Calculated properties

1. InCmSe₂ [No. 166]: r2SCAN+rVV10 separation of the two highest valence bands in the VBM spin channel 1.29 eV
2. C₁₈H₂₈CoN₆O₁₂ [No. 2]: r2SCAN+rVV10 separation of the two highest valence bands in the VBM spin channel 0.04 eV, ΔE to VB top of opposite spin 0.39 eV
3. Li2MnSnO4 [I-4m2]: r2SCAN+U separation of the two highest valence bands in the VBM spin channel 0.56 eV
4. Ti₂CoSr₃O₉ [No. 164]: r2SCAN+U separation of the two highest valence bands in the VBM spin channel 0.00 eV
5. SnPaCl₆ [No. 148]: r2SCAN+rVV10 separation of the two highest valence bands in the VBM spin channel 1.81 eV, ΔE to VB top of opposite spin 1.80 eV
6. olivine LiFeAsO4 [Pnma]: r2SCAN+U separation of the two highest valence bands in the VBM spin channel 0.00 eV
7. IrCoPrO₆ [No. 149]: r2SCAN+U separation of the two highest valence bands in the VBM spin channel 0.07 eV